Q: What does MACE-MPA-0 (machine-learned potential) give for intermetallic Ni₃In (P6₃/mmc)?
A: The cell volume V is 104.4 Å³, the number of formula units Z is 2 and the volume per atom is 13.04 Å³.

Q: What does PBEsol give for Nb2RuNiSi2 (R-3m)?
A: The cell volume V (hexagonal axes) is 289.0 Å³, the number of formula units Z is 3 and the volume per atom is 16.05 Å³.

Q: What does PET-MAD-S 1.6 (machine-learned potential) give for In3AlSb4 (Amm2)?
A: The cell volume V is 536.6 Å³ and the number of atoms in the cell is 16.

Q: What does PBEsol give for niobium selenide (NbSe₄) (P4/mcc)?
A: The cell volume V (10 atoms) is 220.1 Å³.

Task: estimate the HSE06 result for indium aluminum boride (InAl₂B) (C2/m).
Answer: cell volume V (Z = 2) 141.4 Å³

Task: estimate the PBE result for nickel monophosphide (NiP) (Fm3̄m).
Answer: cell volume V 1044 Å³, number of atoms in the cell 64 and volume per atom 16.31 Å³

Task: estimate the r2SCAN result for intermetallic MnRu (Pm3̄m).
Answer: cell volume V 26.82 Å³ and number of formula units Z 1

Task: estimate the PBEsol result for K2NiF4-type RuBa₂O₄.
Answer: cell volume V 205.8 Å³ and number of formula units Z 2

Task: estimate the PBEsol result for Ba2PtNi3 (R-3m).
Answer: cell volume V (hexagonal axes, 18 atoms) 323.8 Å³ and volume per atom 17.99 Å³

Task: estimate the r2SCAN result for intermetallic Fe₄Co (Fmmm).
Answer: cell volume V 230.8 Å³, number of formula units Z 4 and volume per atom 11.54 Å³

Task: estimate the PBEsol result for hafnium chromium silicide (Hf₂CrSi₆) (C222).
Answer: cell volume V 260.3 Å³ and number of formula units Z 2

Task: estimate the HSE06 result for magnesium lead mercury sulfide (MgPbHg₂S₄) (I4̄2m).
Answer: cell volume V (16 atoms) 434.4 Å³

Task: estimate the HSE06 result for barium calcium sulfide (Ba₃CaS₄) (I4/mmm).
Answer: cell volume V 490.4 Å³ and number of formula units Z 2

Q: What does HSE06+D3 give for sodium magnesium indium chloride (NaMg₂InCl₆) (P2₁/m)?
A: The cell volume V (20 atoms) is 444.2 Å³ and the volume per atom is 22.21 Å³.

Q: What does HISS give for Cu2Al3 (Fmmm)?
A: The cell volume V (Z = 4) is 281.6 Å³.

Q: What does r²SCAN+rVV10 give for barium silver telluride (BaAg₄Te₃) (P4/mmm)?
A: The cell volume V is 217.0 Å³ and the number of formula units Z is 1.

Q: What does rMS-RPBEl give for Y2NiZn (P4/mmm)?
A: The cell volume V (4 atoms) is 84.65 Å³.

Task: estimate the r2SCAN result for cesium potassium sulfide (Cs₃KS₂) (P4̄m2).
Answer: cell volume V 256.5 Å³ and number of formula units Z 1

Q: What does PBE give for beta-GaCo?
A: The cell volume V is 23.97 Å³ and the number of formula units Z is 1.

Q: What does MACE-MPA-0 (machine-learned potential) give for Cs₆B₂AsP₃ (P1)?
A: The cell volume V is 461.4 Å³ and the number of formula units Z is 1.

Q: What does r2SCAN give for Ag₆SF₂ (P3̄1m)?
A: The cell volume V (9 atoms) is 144.9 Å³.

Q: What does PBEsol give for cobalt boride (Co₃B₂) (Imma)?
A: The cell volume V is 174.9 Å³ and the number of atoms in the cell is 20.

Task: estimate the r²SCAN+rVV10 result for BaY2Te4 (Pnma).
Answer: cell volume V (Z = 4) 989.5 Å³ and volume per atom 35.34 Å³

Q: What does SevenNet-l3i5 (machine-learned potential) give for Cu₂Ca₂SbAs (Imma)?
A: The cell volume V is 517.9 Å³, the number of atoms in the cell is 24 and the volume per atom is 21.58 Å³.